First-principles data

LiSr2AuO4 (No. 123); SevenNet-0 (machine-learned potential); energy of formation: -1.9 eV per atom
MnV3Sb2(PO4)6 (No. 1); r²SCAN+U; energy of formation: -2.3 eV per atom
bismuth orthotantalate (No. 36); r²SCAN; energy of formation: -2.4 eV per atom
WGaCl6 (No. 216); PBEsol; energy of formation: -0.8 eV per atom
TiPdSi (No. 189); MS-B86bl (remark: doubtful: it includes the strain energy of another functional's geometry); energy of formation: -0.9 eV per atom
Zr4CoSi4 (No. 12); r²SCAN; energy of formation: -0.9 eV per atom
ordered ScTe0.2Se0.8 (No. 71); r²SCAN; energy of formation: -1.7 eV per atom
Na2PdH2 (No. 139); r²SCAN; energy of formation: -0.3 eV per atom
Ru4CuAl5 (No. 123); HSE06 (remark: doubtful: it includes the strain energy of another functional's geometry); energy of formation: -0.8 eV per atom
Ga7As4Sb3 (R3m); LDA (remark: doubtful: it includes the strain energy of another functional's geometry); energy of formation: -0.2 eV per atom
Mg30ZnNbO32 (No. 123); r²SCAN; energy of formation: -2.9 eV per atom
corundum-type indium sesquioxide (No. 167); HSE06; energy of formation: -1.6 eV per atom [measured: formation enthalpy -925.92 kJ/mol (α, 298 K)]
LaHfN2 (No. 166); r²SCAN; energy of formation: -1.8 eV per atom
Au7Ni (No. 139); PBEsol; energy of formation: 0.0 eV per atom
TbNi2Si2 (No. 129); r²SCAN; energy of formation: -0.9 eV per atom
C14H12N6S2 (No. 2); r²SCAN+rVV10; energy of formation: 0.1 eV per atom
SbBO3 (No. 9); r²SCAN+rVV10; energy of formation: -1.9 eV per atom
Ag6Ga2Al3 (No. 166); r²SCAN; energy of formation: 0.0 eV per atom
MgBi2O6 (No. 162); MS-PBEl; energy of formation: -1.1 eV per atom
CuGaGe2N4 (I-4); r²SCAN+rVV10; energy of formation: -0.3 eV per atom
CsLu2CuSe4 (Cmcm); r²SCAN; energy of formation: -1.7 eV per atom
RbLuNiO3 (No. 63); r²SCAN+U; energy of formation: -2.3 eV per atom
HgPbZn8Se6Te4 (C2); PBEsol; energy of formation: -0.4 eV per atom
In2SiTe5 (P21); r²SCAN+rVV10; energy of formation: -0.3 eV per atom